compound	symmetry	functional	total spin moment [μB/formula unit]
LaTeBr	Pnma, #62	DFT-r2SCAN	0.00
potassium metathioborate	C2/m, #12	r2SCAN+rVV10	0.00